Computed values

According to DFT (r2SCAN), Lu2ZnPtO6 in No. 14 has a unit cell volume of 225.2 Å³ and a number of atoms in the cell of 20. According to hybrid DFT (HSE06), MnO2 in No. 60 has a unit cell volume (Z = 4) of 107.9 Å³ and a volume per atom of 8.990 Å³. At the DFT (PBEsol) level, AlSb shows a unit cell volume (8 atoms) of 232.9 Å³ and a volume per atom of 29.11 Å³. According to PET-OMat-S (machine-learned potential), RbKRe4As4 in C2/m (remark: doubtful: it relaxed to a cell whose proportions differ from the given one's by over 8%) has a unit cell volume of 456.6 Å³ and a number of atoms in the cell of 20. According to DFT (r2SCAN), CdSnSe2 in Cmc21 has a unit cell volume of 484.0 Å³ and a number of atoms in the cell of 16. According to DFT-LDA, Zn2CdSe3 in No. 36 has a unit cell volume of 574.8 Å³ and a number of atoms in the cell of 24. According to r2SCAN+rVV10, NiFeAl2S5 in Cm has a unit cell volume (Z = 16) of 2416 Å³. At the DFT-LDA level, SrPbTiSnO6 in Pmm2 shows a unit cell volume of 125.1 Å³, a number of formula units Z of 1 and a volume per atom of 12.51 Å³.